1. Ba3MgPt2O9 [P-3m1]: DFT (r2SCAN) electrons per atom (filled shells, Ba 5p) 5.9, band centre from the Fermi level (filled shells, Ba 5p) -10.81 eV, electrons per atom (filled shells, Pt 5d) 7.4, band centre from the Fermi level (filled shells, Pt 5d) -4.80 eV, electrons per atom (filled shells, O 2p) 5.1, band centre from the Fermi level (filled shells, O 2p) -2.79 eV
2. orthorhombic BaCuSn₂Se₄ (barium copper tin selenide) [Cmcm, no. 63]: r2SCAN+rVV10 electrons per atom (filled shells, Sn 5p) 1.8, electrons per atom (filled shells, Se 4p) 4.8, band centre from the Fermi level (filled shells, Se 4p) -2.97 eV
3. orthorhombic intermetallic La₃Au₄Zn₂ [Amm2, no. 38]: DFT (r2SCAN) electrons per atom (filled shells, La 5d) 2.4, band centre from the Fermi level (filled shells, La 5d) -2.57 eV, electrons per atom (filled shells, La 4f) 0.2, band centre from the Fermi level (filled shells, La 4f) -2.17 eV, electrons per atom (filled shells, Au 5d) 9.6, band centre from the Fermi level (filled shells, Au 5d) -5.02 eV
4. hexagonal intermetallic MnFe₆Ga [P6̄m2, no. 187]: DFT (r2SCAN) electrons per atom (filled shells, Ga 4p) 2.9, band centre from the Fermi level (filled shells, Ga 4p) -3.78 eV
5. hexagonal intermetallic BaAlSn [P6₃/mmc, no. 194]: DFT (r2SCAN) electrons per atom (filled shells, Ba 5p) 6.0, band centre from the Fermi level (filled shells, Ba 5p) -13.93 eV, electrons per atom (filled shells, Al 3p) 2.5, band centre from the Fermi level (filled shells, Al 3p) -2.71 eV, electrons per atom (filled shells, Sn 5s) 1.3, band centre from the Fermi level (filled shells, Sn 5s) -7.84 eV
6. tetragonal La₂Co₃RuSi₄ (lanthanum cobalt ruthenium silicide) [P4̄m2, no. 115]: DFT (r2SCAN) electrons per atom (filled shells, La 5d) 2.3, band centre from the Fermi level (filled shells, La 5d) -2.89 eV, electrons per atom (filled shells, La 4f) 0.2, band centre from the Fermi level (filled shells, La 4f) -2.01 eV, electrons per atom (filled shells, Co 3d) 8.0, band centre from the Fermi level (filled shells, Co 3d) -1.87 eV
7. tetragonal intermetallic Mg₂In₉Sn [P4/mmm, no. 123]: DFT (r2SCAN) electrons per atom (filled shells, In 5s) 1.3, band centre from the Fermi level (filled shells, In 5s) -4.77 eV, electrons per atom (filled shells, In 5p) 2.0, band centre from the Fermi level (filled shells, In 5p) -3.53 eV, electrons per atom (filled shells, Sn 5s) 1.6, band centre from the Fermi level (filled shells, Sn 5s) -6.38 eV
8. Ba2Cu4Te4O11Cl4 [P-1]: r2SCAN+U electrons per atom (filled shells, Te 5p) 1.9, band centre from the valence band top (filled shells, Te 5p) -5.20 eV, electrons per atom (filled shells, Cl 3p) 5.6, band centre from the valence band top (filled shells, Cl 3p) -2.91 eV, electrons per atom (filled shells, O 2p) 5.1, band centre from the valence band top (filled shells, O 2p) -3.70 eV
9. tetragonal CsAuBr₂Cl [I4/mmm, no. 139]: r2SCAN+rVV10 electrons per atom (filled shells, Cs 5p) 6.0, band centre from the valence band top (filled shells, Cs 5p) -7.47 eV, electrons per atom (filled shells, Au 5d) 9.4, band centre from the valence band top (filled shells, Au 5d) -3.51 eV, electrons per atom (filled shells, Br 4p) 5.4, band centre from the valence band top (filled shells, Br 4p) -2.47 eV
10. In3Ga7Sn2 [P2/m]: DFT (r2SCAN) electrons per atom (filled shells, In 5s) 1.2, band centre from the Fermi level (filled shells, In 5s) -4.72 eV, electrons per atom (filled shells, In 5p) 1.6, band centre from the Fermi level (filled shells, In 5p) -3.88 eV, electrons per atom (filled shells, Ga 4s) 1.2, band centre from the Fermi level (filled shells, Ga 4s) -5.70 eV
11. rhombohedral K₆TeO₆ [R3̄, no. 148]: DFT (r2SCAN) electrons per atom (filled shells, K 3p) 5.9, band centre from the valence band top (filled shells, K 3p) -12.82 eV, electrons per atom (filled shells, Te 5s) 0.8, band centre from the valence band top (filled shells, Te 5s) -8.39 eV, electrons per atom (filled shells, Te 5p) 1.3, band centre from the valence band top (filled shells, Te 5p) -4.20 eV
12. monoclinic Ag₂Pt(NH₃)₄(C₂O₄)₂ [P2₁/c, no. 14]: r2SCAN+rVV10 electrons per atom (filled shells, Ag 4d) 9.8, band centre from the valence band top (filled shells, Ag 4d) -2.88 eV, electrons per atom (filled shells, Pt 5d) 8.4, band centre from the valence band top (filled shells, Pt 5d) -2.22 eV, electrons per atom (filled shells, C 2p) 1.5, band centre from the valence band top (filled shells, C 2p) -7.19 eV